First-principles data

formula & symmetry & system & theory & result \\
\hline
SnPu2K2S6 & #12 & - & r²SCAN+rVV10 & effective DOS Nv (T = 300 K) 1.9e+20 per cm³; spacing between the uppermost valence band and the next one of like spin 0.01 eV; energy distance to the opposite-spin VBM 1.72 eV \\
Al3InSb3As & #156 & - & HSE06 & calculated E_gap 0.38 eV \\
cobalt arsenic sulfide & #198 & - & HSE06+SOC & intrinsic Seebeck coefficient at 900 K with DOS scattering 851 μV K⁻¹ \\
IrNiAgF6 & #163 & at a temperature of 300 K & r²SCAN+U & force from third-order IFCs as % of that from second-order IFCs at classical thermal displacements 20; four-phonon percentage of the total scattering rate of heat-carrying phonons 14; off-diagonal contribution to lattice thermal conductivity in percent 13 \\